Computed values

Al₂Ru₃La₅ [I2₁3] / r²SCAN / perceptual lightness L*: 80 / CIELAB a* (+ red, − green): -1 / color parameter b*: 1 / C*: 2
Fe₆Ti₅Sc [Immm] / r²SCAN / perceptual lightness L*: 81 / CIELAB a* (+ red, − green): 1 / color parameter b*: 0.00 / C*: 1
RhMo₄Ta₅ [P4/mmm] / r²SCAN / perceptual lightness L*: 80 / CIELAB a* (+ red, − green): 2 / color parameter b*: 5 / C*: 5
Ni2ZnSi [Fm-3m] / r²SCAN / perceptual lightness L*: 64 / CIELAB a* (+ red, − green): 11 / color parameter b*: -11 / C*: 16
Heusler Co2MnSi [Fm-3m] / r²SCAN / perceptual lightness L*: 69 / color parameter b*: -12 / C*: 13
CePtAl5 [P4/mmm] / r²SCAN / perceptual lightness L*: 78 / CIELAB a* (+ red, − green): 3 / color parameter b*: 4 / C*: 5
CoSc₂Si₃ [Cm] / r²SCAN / perceptual lightness L*: 78 / CIELAB a* (+ red, − green): 1 / color parameter b*: 4 / C*: 5
PtBa₂P₂ [C2/m] / r²SCAN+rVV10 / perceptual lightness L*: 64 / CIELAB a* (+ red, − green): 1 / color parameter b*: -1 / C*: 1